Simulation summary

## monoclinic Na2NiMnO4 in P2/m
r2SCAN+U shifted to the HSE06 gap results
n∞: 2.15
electronic part of the relative permittivity (εel): 4.61
refractive index at a wavelength of 589 nm: 2.28
optical anisotropy Δn in the long-wavelength limit: 0.283
Δn(589 nm): 0.369
photon energy at which the direct absorption coefficient reaches 1 μm⁻¹: 2.72 eV

## monoclinic Na2ZrTeSe2 in C2/m
r2SCAN+rVV10 shifted to the HSE06 gap results
n∞: 2.71
electronic part of the relative permittivity (εel): 7.34
refractive index at a wavelength of 589 nm: 3.50
optical anisotropy Δn in the long-wavelength limit: 0.228
Δn(589 nm): 0.521
photon energy at which the direct absorption coefficient reaches 1 μm⁻¹: 2.08 eV

## monoclinic SrAgF4 in C2/m
r2SCAN shifted to the HSE06 gap results
n∞: 1.60
electronic part of the relative permittivity (εel): 2.56
refractive index at a wavelength of 589 nm: 1.63
optical anisotropy Δn in the long-wavelength limit: 0.188
Δn(589 nm): 0.222
Abbe no.: 20

## KCu2H3S2O10 in C2/m
r2SCAN shifted to the HSE06 gap results
n∞: 1.66
electronic part of the relative permittivity (εel): 2.77
refractive index at a wavelength of 589 nm: 1.69
optical anisotropy Δn in the long-wavelength limit: 0.115
Δn(589 nm): 0.131
Abbe no.: 41

## trigonal Na4Se3S in P3m1
r2SCAN shifted to the HSE06 gap results
n∞: 2.14
electronic part of the relative permittivity (εel): 4.57
refractive index at a wavelength of 589 nm: 2.27
optical anisotropy Δn in the long-wavelength limit: 0.534
Δn(589 nm): 0.860
photon energy at which the direct absorption coefficient reaches 1 μm⁻¹: 1.61 eV

## tetragonal HfZrSi2O8 in I-4m2
r2SCAN shifted to the HSE06 gap results
n∞: 1.88
electronic part of the relative permittivity (εel): 3.52
refractive index at a wavelength of 589 nm: 1.90
optical anisotropy Δn in the long-wavelength limit: 0.055
Δn(589 nm): 0.056
Abbe no.: 56

## Li2TlCrF8 in Cmmm
r2SCAN+U shifted to the HSE06 gap results
n∞: 1.57
electronic part of the relative permittivity (εel): 2.47
refractive index at a wavelength of 589 nm: 1.59
optical anisotropy Δn in the long-wavelength limit: 0.110
Δn(589 nm): 0.119
Abbe no.: 42

## AuTcBr6 in C2/m
r2SCAN+rVV10 shifted to the HSE06 gap results
n∞: 2.79
electronic part of the relative permittivity (εel): 7.78
refractive index at a wavelength of 589 nm: 2.43
optical anisotropy Δn in the long-wavelength limit: 0.745
Δn(589 nm): 1.133
photon energy at which the direct absorption coefficient reaches 1 μm⁻¹: 1.31 eV